When Mg6Pd5Zn (space group No. 71) is calculated with r2SCAN, the unit-cell volume (24 atoms) is 382.6 Å³.
When InLiSe (space group No. 123) is calculated with MACE-MPA-0 (machine-learned potential), the unit-cell volume is 79.05 Å³, the number of atoms in the cell is 3 and the volume per atom is 26.35 Å³.
When CaZrNP (space group No. 160) is calculated with PET-OMat-S (machine-learned potential), the unit-cell volume (hexagonal axes) is 203.4 Å³ and the number of atoms in the cell is 12.
We ran SevenNet-l3i5 (machine-learned potential) on rock salt LaN and found that its unit-cell volume (Z = 4) is 149.5 Å³.
When ScTi4AlN2 (space group No. 187) is calculated with PBEsol, the unit-cell volume is 110.1 Å³ and the number of formula units Z is 1.
When NaLiGe4N6 (space group No. 8) is calculated with r2SCAN, the unit-cell volume (24 atoms) is 284.5 Å³.
When Sn3C2Ge (space group P3m1) is calculated with LDA, the unit-cell volume is 234.8 Å³ and the number of formula units Z is 2.
When SrAg2GeP (space group No. 107) is calculated with optB88-vdW, the unit-cell volume (10 atoms) is 216.8 Å³ and the volume per atom is 21.68 Å³.
We ran PBEsol on Sn2SiO4 (space group No. 227) and found that its unit-cell volume (56 atoms) is 768.9 Å³ and its volume per atom is 13.73 Å³.
We ran r2SCAN on CrWO4 (space group No. 2) and found that its unit-cell volume (Z = 2) is 125.6 Å³.
We ran HSE06 on NbSn2 (space group No. 140) and found that its unit-cell volume is 265.9 Å³, its number of atoms in the cell is 12 and its volume per atom is 22.16 Å³.
When Pm2GeBr2 (space group No. 166) is calculated with optB86b-vdW, the unit-cell volume (hexagonal axes) is 456.4 Å³ and the number of formula units Z is 3.